DFT results

Task: estimate the MACE-MPA-0 (machine-learned potential) result for Ca₂BiNbO₆ [Pmm2].
Answer: conventional cell volume (Z = 1) 173.2 Å³

Q: What does DFT (PBE) give for ZrI₂Cl₂ [Cmmm]?
A: The conventional cell volume (10 atoms) is 399.8 Å³ and the volume per atom is 39.98 Å³.

Task: estimate the DFT (PBE) result for AgCuNiSn [F-43m].
Answer: conventional cell volume (Z = 4) 246.4 Å³ and volume per atom 15.40 Å³

Task: estimate the PET-OMAD-S (machine-learned potential) result for InGaSb₂ [P3m1].
Answer: conventional cell volume (4 atoms) 126.2 Å³

Q: What does DFT (r2SCAN) give for YCu₃ [Cmcm]?
A: The conventional cell volume is 255.5 Å³ and the number of atoms in the cell is 16.

Task: estimate the DFT (r2SCAN) result for BiFe₂AlO₆ [R3].
Answer: conventional cell volume (hexagonal axes, Z = 3) 328.7 Å³

Q: What does DFT (r2SCAN) give for Ir10B [P3m1]?
A: The conventional cell volume (11 atoms) is 149.1 Å³ and the volume per atom is 13.55 Å³.

Q: What does DFT (r2SCAN) give for La₃TlZn₂ [P3̄m1]?
A: The conventional cell volume (6 atoms) is 169.8 Å³ and the volume per atom is 28.30 Å³.

Q: What does DFT (r2SCAN) give for Sc₂AlO [P6₃/mmc]?
A: The conventional cell volume is 125.0 Å³, the number of atoms in the cell is 8 and the volume per atom is 15.62 Å³.

Q: What does optB88-vdW give for KInP2S7 [C2]?
A: The conventional cell volume is 542.9 Å³ and the number of atoms in the cell is 22.

Q: What does DFT (r2SCAN) give for Fe₂Co₃PdNi₂ [Cmmm]?
A: The conventional cell volume is 185.4 Å³ and the number of atoms in the cell is 16.

Q: What does optB86b-vdW give for BaB6 [Pm-3m]?
A: The conventional cell volume (7 atoms) is 77.28 Å³ and the volume per atom is 11.04 Å³.

Q: What does hybrid DFT (HSE06) give for Hg₃ZnTe₄ [Amm2]?
A: The conventional cell volume is 536.9 Å³, the number of atoms in the cell is 16 and the volume per atom is 33.55 Å³.

Q: What does AM05 give for AlCl3 [R-3c]?
A: The conventional cell volume (hexagonal axes) is 492.7 Å³ and the number of atoms in the cell is 24.

Task: estimate the MACE-MPA-0 (machine-learned potential) result for ZrSiO₄ [Fmmm].
Answer: conventional cell volume (Z = 8) 1172 Å³ and volume per atom 24.41 Å³

Task: estimate the DFT (r2SCAN) result for Ti₄VGa₃ [I4/mmm].
Answer: conventional cell volume 245.3 Å³ and number of atoms in the cell 16